Computed values

SrHOCl (C2/m) by r²SCAN → unit cell volume 299.3 Å³, number of formula units Z 4
RhGe (rhodium germanide) (Pnma) by MACE-MPA-0 (a learned potential that was trained on PBE), at its own relaxed structure and not DFT's → unit cell volume 123.8 Å³, number of formula units Z 4, volume per atom 15.47 Å³
InAl3N3As (P3m1) by GGA-PBEsol → unit cell volume (Z = 1) 113.9 Å³, volume per atom 14.23 Å³
Ta-Nb-Co-Al compound TaNbCo4Al6 (I4/mmm) by HISS → unit cell volume 304.7 Å³, number of atoms in the cell 24